{"formula": "rhombohedral ordered Sn0.125Si0.875", "sg": "R3m, no. 160", "xc": "DFT-r2SCAN", "remark": "doubtful: the gap is so narrow that the bands may be crossed or inverted", "calculated direct gap E_g,dir [eV]": 0.709}